Compound  Space group  System  Theory  Result
Nb3SeTe8  C2/m  -  HSE06+D3(BJ)  near-Fermi-level density of states (DOS, window half-width ≈ 0.4 eV) 0.442 states/eV per atom
intermetallic Pt₅Al₇  Amm2, No. 38  -  DFT-HSE06  near-Fermi-level density of states (DOS, window half-width ≈ 0.4 eV) 0.276 states/eV per atom
Sr₇CaP₄ (strontium calcium phosphide)  R3m, No. 160  -  r2SCAN+D3(BJ)  near-Fermi-level density of states (DOS, window half-width ≈ 0.4 eV) 0.460 states/eV per atom; highest Gamma-point phonon wavenumber of the calculated cell 270.8 cm⁻¹; E_mix (ref. Sr₂P and Ca₂P, both R3̄m) 1.966 meV atom⁻¹
Hf₂ZrSnSe₈ (hafnium zirconium tin selenide)  C2/m, No. 12  -  DFT-r2SCAN  near-Fermi-level density of states (DOS, window half-width ≈ 0.4 eV) 0.166 states/eV per atom
intermetallic Ir₄Fe  C2/m, No. 12  external pressure of 8 GPa  DFT (LDA)  near-Fermi-level density of states (DOS, window half-width ≈ 0.4 eV) 1.013 states/eV per atom; maximum site-projected spin moment 1.929 μB
UWB₄ (uranium tungsten boride)  Cmmm, No. 65  neutral W vacancy, simulation box of 24 atoms  HISS  near-Fermi-level density of states (DOS, window half-width ≈ 0.4 eV) 0.159 states/eV per atom; spin polarization near the Fermi level 9.50 %; maximum site-projected spin moment 1.729 μB
intermetallic Ru₃Pd₃Al₅In  Cmm2, No. 35  -  AM05  near-Fermi-level density of states (DOS, window half-width ≈ 0.4 eV) 0.254 states/eV per atom
HfFeNiSi₂ (hafnium iron nickel silicide)  I4̄m2, No. 119  -  SCAN  near-Fermi-level density of states (DOS, window half-width ≈ 0.4 eV) 0.489 states/eV per atom